Calculated properties

| Formula | Space group | Functional | Result |
|---|---|---|---|
| Pb2Li4RbCl13 | P1, no. 1 | r2SCAN+rVV10 | unit cell volume 483.8 Å³; number of formula units Z 1 |
| RuLu | Pm-3m, no. 221 | r²SCAN | volume of the unit cell (Z = 1) 36.34 Å³; volume per atom 18.17 Å³ |
| GaMn3C | Pm-3m, no. 221 | r²SCAN | conventional cell volume (Z = 1) 62.69 Å³ |
| KLaS2 | R-3m | r2SCAN+rVV10 | conventional cell volume (hexagonal axes, 12 atoms) 344.0 Å³ |
| tetragonal ZnF2 | - | GGA-PBEsol | unit cell volume 69.66 Å³; number of formula units Z 2 |
| AgRuNb2 | P4/mmm, no. 123 | r²SCAN | unit-cell volume (Z = 1) 66.97 Å³ |
| CuFe3(PO4)4 | Pm | r2SCAN+U | unit cell volume 270.5 Å³; number of formula units Z 1 |
| UMgB2O7 | Pbcm, no. 57 | r²SCAN | unit cell volume (Z = 4) 566.3 Å³ |
| TiP2Se6 | R3, no. 146 | r2SCAN+rVV10 | volume of the conventional unit cell (hexagonal axes, Z = 3) 695.2 Å³ |
| Al2ZnTa | P4/mmm, no. 123 | WC | unit cell volume 60.53 Å³; number of atoms in the cell 4 |
| TiNa2Se3 | C2/m, no. 12 | r²SCAN | unit cell volume 539.0 Å³; number of atoms in the cell 24 |
| Ga8NiCuRh6 | I4/mmm, no. 139 | MACE-MPA-0 (machine-learned potential) | unit-cell volume 440.3 Å³; number of formula units Z 2 |